compound & functional & remark & work of separation [J/m2] \\
\hline
I41/amd Mo2N(101) on R-3c InF3(01-12) & r2SCAN+rVV10 & this method failed a lab check: work of separation & 2.01 \\